Calculated properties

compound & space group & system & functional & result \\
\hline
orthorhombic Y$_{2}$ScCu$_{4}$Si$_{4}$ & #71 & - & r2SCAN & yttrium electric field gradient (V$_{zz}$) 3.24 ×10²¹ V/m²; EFG asymmetry (Y) 0.15; scandium electric field gradient (V$_{zz}$) 1.74 ×10²¹ V/m²; EFG asymmetry (Sc) 0.66; unsigned quadrupole coupling constant (QCC) of Sc 9.24 MHz; position of the highest-frequency peak in the scandium NQR spectrum 1.89 MHz \\
tetragonal dicobalt boride & #140 & - & PBEsol & current-weighted average electron MFP ⟨ℓ⟩ at 300 K 8.5 nm; current spin polarization (majority spin positive) 78 % \\
monoclinic Ta$_{3}$VW$_{6}$ & #11 & - & r2SCAN & plasma frequency 6.11 eV; Fermi velocity v$_{F}$ (rms) 6.93 ×10⁵ m/s; ρ$_{0}$ × λ 9.93 ×10⁻¹⁶ Ω m²; lowest plasma frequency ω$_{p}$ 6.01 eV; largest principal value of ω$_{p}$ 6.31 eV; ρλ product along the best axis 9.47 ×10⁻¹⁶ Ω m² \\
NiAl (110) on a tetragonal MoO$_{2}$ (100) substrate & - & - & r2SCAN+rVV10 & separation work 1.37 J/m²; minimum distance across the interface d$_{min}$ 1.77 Å; contact potential V$_{c}$ -1.24 eV \\
orthorhombic YMoN$_{3}$ & #40 & - & r2SCAN & energy separation between the two highest valence bands 0.48 eV \\
triclinic NiRh$_{2}$Cu$_{6}$ & #2 & - & r2SCAN & C24 20.3 GPa; C25 11.4 GPa; C26 1.1 GPa; C34 -16.8 GPa; C35 -27.4 GPa; C36 -25.2 GPa \\
monoclinic In$_{2}$AlCrS$_{6}$ & #15 & - & r2SCAN & avg. spin mag. moment per Cr (own + induced) 3 μ_B \\
monoclinic Li$_{2}$Mg$_{3}$PuO$_{6}$ & #12 & - & HSE06 & theoretical minimum direct band gap 3.64 eV \\
orthorhombic Ni$_{3}$Cu$_{2}$Ga & #65 & - & r2SCAN & B$_{0}$ 191 GPa \\
tetragonal V$_{2}$RuB$_{2}$ & #127 & (110) facet & r2SCAN & surface formation energy 3.3 J/m² \\
monoclinic BaSrSiSe$_{4}$ & #11 & - & GW (G0W0@r2SCAN) & theoretical VBM–CBM gap 3.9 eV \\
monoclinic Ba$_{2}$CuSn$_{2}$F$_{14}$ & #15 & - & HSE06 & theoretical minimum direct band gap 5.27 eV; theoretical E$_{g}$^SOC 5.25 eV \\
ScHf2Fe4Ge4 & Immm & - & r2SCAN & g(E$_{F}$) 0.44 per eV per atom \\
orthorhombic SrIn$_{2}$Se$_{4}$ & #70 & substitutional Mn on the In site ($\mathrm{Mn_{In}}$), Wyck. 32h, x/a = 0.09, y/b = 0.0, z/c = 0.95 & r2SCAN+rVV10 with HSE06 band edges & zero-phonon energy for electron capture at a centre of charge 0 1.64 eV \\
orthorhombic Rb$_{2}$AgCoO$_{4}$ & #38 & - & r2SCAN+U & VB1–VB2 splitting in the spin channel of the VBM 0.23 eV \\
PbSnTe2 & R3m & holes & HSE06 + spin-orbit coupling & maximum power factor per unit relaxation time (PF/τ) at 300 K 9.3 ×10¹⁰ W/(m K² s); maximum power factor per unit relaxation time (PF/τ) at 900 K 41 ×10¹⁰ W/(m K² s) \\